First-principles data

With r2SCAN+U, we obtain for a statistically disordered mixed crystal of CaV1.5Rh0.5O4 (P21/c) a formation energy from the elements of -2.54 eV per atom. With DFT (r2SCAN), we obtain for tetragonal Ca2Zn3Ga5 (P-4m2) a density of states at the Fermi level of 0.30 per eV per atom. With MACE-MPA-0 (machine-learned potential), we obtain for In6Ga2As4SbP3 (Fmm2) a volume of 27.7 Å^3/atom. With r2SCAN+rVV10, we obtain for a-S-Se-Sb-As (26 at.% Se, 22 at.% Sb and 20 at.% As, balance S) (remark: a learned potential made the glass) a density ρ of 4.292 g cm⁻³, a Young's modulus E of 18.380 GPa, a mean number of nearest neighbours of 2.477, a bond length averaged over all bonds of 2.473 Å and a ΔE_form of -0.125 eV per atom.